DFT results

Aurivillius-phase SrBi2Ta2O9 (space group Cmc21), V_Ta
functional: hybrid DFT (HSE06)
(+/0) CTL above the VBM: 0.54 eV
(+/0) CTL below the CBM: 3.23 eV
(0/−) CTL above the VBM: 1.36 eV
(0/−) CTL below the CBM: 2.41 eV
(−/2−) CTL above the VBM: 1.55 eV
(−/2−) CTL below the CBM: 2.22 eV

cotunnite HfO2, Nb_Hf
functional: hybrid DFT (HSE06)
(+/0) CTL above the VBM: 3.52 eV
(+/0) CTL below the CBM: 1.46 eV
(0/−) CTL above the VBM: 4.06 eV
(0/−) CTL below the CBM: 0.92 eV

rutile SnO2 (space group P42/mnm), N_O–Al_Sn center
functional: PBE0
remark: Al_Sn–N_O(+3) has rearranged away from the named sites
(4+/3+) CTL above the VBM: 1.62 eV
(3+/−) CTL above the VBM: 2.15 eV

ordered Mg0.5Zn0.5SnAs2 (space group I-4), Al_Mg
functional: DD-RSH-CAM
(+/0) CTL above the VBM: 1.11 eV
(+/0) CTL below the CBM: 0.00 eV

Li2O (space group Pnma), V_Li, 4c lattice site at (0.01, 0.25, 0.16) in reduced coordinates
functional: r²SCAN with HSE06 band edges
remark: further charges may be stable
(0/−) CTL above the VBM: 1.32 eV
(0/−) CTL below the CBM: 6.17 eV

MgGeN2 (space group I-42d), V_Mg
functional: hybrid DFT (HSE06)
remark: further charges may be stable
(−/2−) CTL above the VBM: 1.88 eV
(−/2−) CTL below the CBM: 2.08 eV

Rb2ThF6 (space group P-62m), F_i
functional: DD-RSH-CAM
(+/0) CTL above the VBM: 2.49 eV
(+/0) CTL below the CBM: 10.17 eV
(0/−) CTL above the VBM: 4.89 eV
(0/−) CTL below the CBM: 7.78 eV

scheelite CaWO4, Nb_W
functional: hybrid DFT (HSE06)
remark: further charges may be stable
(+/−) CTL above the VBM: 1.35 eV
(+/−) CTL below the CBM: 4.34 eV

2H-WS2 (space group P63/mmc), Hf on W's site
functional: r²SCAN+rVV10 with HSE06 band edges
(0/−) CTL above the VBM: 0.34 eV
(0/−) CTL below the CBM: 1.24 eV
(−/2−) CTL above the VBM: 0.82 eV
(−/2−) CTL below the CBM: 0.76 eV

BiScS3 (space group P21/m), Mg_Sc
functional: r²SCAN+rVV10 with HSE06 band edges
(0/−) CTL above the VBM: 0.01 eV
(0/−) CTL below the CBM: 1.80 eV

ZrSe3 (space group P21/m), As on Se's site, site 2e at 0.61 0.25 0.83
functional: DD-RSH-CAM
remark: further charges may be stable
(3+/+) CTL above the VBM: 0.05 eV
(3+/+) CTL below the CBM: 1.05 eV
(+/0) CTL above the VBM: 0.19 eV
(+/0) CTL below the CBM: 0.91 eV
(0/−) CTL above the VBM: 0.63 eV
(0/−) CTL below the CBM: 0.47 eV